HSE06 run on orthorhombic Cs1 Fe1 O2 (Ima2) finished: total spin moment per formula unit = 0.00 μB
r2SCAN run on SrZnOsO5 (C2/c) (remark: the magnetic order is undecided) finished: total spin moment per formula unit = 2.0 μB
r2SCAN run on orthorhombic B3 C2 Nb4 (Cmcm) finished: total spin moment per formula unit = 0.00 μB
rev-vdW-DF2 run on trigonal Br1 Cl1 Zr2 (P3m1) finished: total spin moment per formula unit = 0.00 μB